Computed values

[r2SCAN] VCr5 [Cmmm], (010) surface, 12.0 Å film: work function = 4.87 eV
[r2SCAN] In2O3 [Pbcn]: C11 = 263 GPa, C12 = 139 GPa, C13 = 136 GPa, C22 = 299 GPa, C23 = 123 GPa, C33 = 294 GPa
[r2SCAN] Sr3Ga3Ge2NbO14 [P321]: net magnetic moment μ = 0.00 μB per atom
[r2SCAN] cubic perovskite CsCaCl3 [Pm-3m]: E_f = -2.62 eV atom⁻¹
[r2SCAN+rVV10] CdAlAsSe [R3m]: Cd 4d orbital occupancy per atom = 10, barycentre of the filled part of the Cd 4d band referenced to the valence band edge E_v = -8.09 eV, Al 3p orbital occupancy per atom = 1.7, As 4s orbital occupancy per atom = 1.5, barycentre of the filled part of the As 4s band referenced to the valence band edge E_v = -10.46 eV, As 4p orbital occupancy per atom = 4.1
[r2SCAN] La2MgIrO6 [P21/c]: C46 = 5.2 GPa
[r2SCAN] YCo4B [P6/mmm]: Y 4d orbital occupancy per atom = 2.2, DOS-weighted average of E − E_F over occupied Y 4d states = -2.82 eV, Co 3d orbital occupancy per atom = 7.8, DOS-weighted average of E − E_F over occupied Co 3d states = -2.48 eV, B 2p orbital occupancy per atom = 2.7, DOS-weighted average of E − E_F over occupied B 2p states = -4.18 eV
[r2SCAN] Ti2MnPt2CuGa2 [P-4m2]: net magnetic moment μ = 0.00 μB per atom
[r2SCAN with spin–orbit coupling] RbTl(SeH)2 [I4/m]: magnitude of the valence-band spin splitting = 0.00 meV, valence-band spin-splitting coefficient α = 0.00 eV Å, conduction-band spin splitting Δ_c = 0.00 meV, conduction-band spin-splitting coefficient α = 0.00 eV Å
[r2SCAN] SbB3O6 [C2]: most intense Raman peak = 585 cm^-1, Raman peak area percent (strongest line) = 21, scattering efficiency of the most intense Raman band = 84 ×10⁻⁹ per cm per sr, Raman efficiency summed over all modes = 390 ×10⁻⁹ per cm per sr, average high-frequency dielectric constant ε_∞ = 3.25
[r2SCAN+rVV10] TaO2 [Immm]: E_f = -2.93 eV atom⁻¹
[HSE06] Rb3V2Br9 [P63/mmc]: optical dielectric constant = 3.45, index of refraction (n) = 1.86, birefringence magnitude = 0.010, sub-gap reflectivity R = 0.090, electronic polarizability α_e = 46.3 Å³ per formula unit